Simulation summary

At the HSE level, Tl2ReCl2Br4(110) [C2/m] (5.7 Å slab) (remark: not the ground state) shows a net magnetic moment μ of 0.3 μB/atom.
According to r²SCAN, FeCoGe2 [P21] has a net magnetic moment μ of 0.0 μB/atom.
At the r²SCAN level, Sc12Co5In [Immm] shows a net magnetic moment μ of 0.0 μB/atom.
At the r2SCAN+rVV10 level, Y2MnRe3Al4C2 [Fmmm] shows a net magnetic moment μ of 0.1 μB/atom.
According to r²SCAN, NaCd12In [Fm-3c] has a net magnetic moment μ of 0.0 μB/atom.
According to r2SCAN+rVV10, KNaS2 [P63/mmc] has a net magnetic moment μ of 0.0 μB/atom.
At the r²SCAN level, FeRhPt4 [Amm2] (on the lattice of FeRhNi4) shows a net magnetic moment μ of 0.8 μB/atom.
According to r²SCAN, Y5Pt2O12 [C2/m] has a net magnetic moment μ of 0.1 μB/atom.
At the r²SCAN level, Li2NpGeSe4 [P2/m] shows a net magnetic moment μ of 0.0 μB/atom.
At the WC level, CsNiO2 [Cmcm] (ferromagnetic configuration) shows a net magnetic moment μ of 0.2 μB/atom.
At the r2SCAN+rVV10 level, Cd2In2S5 [R3m] shows a net magnetic moment μ of 0.0 μB/atom.
At the r²SCAN level, fcc iron(I) hydride shows a net magnetic moment μ of 1.3 μB/atom. When FeH (ε' (double hcp), P63/mmc) is measured, the saturation moment per atom is 1.1 μB (0 K, approximate, x about 1).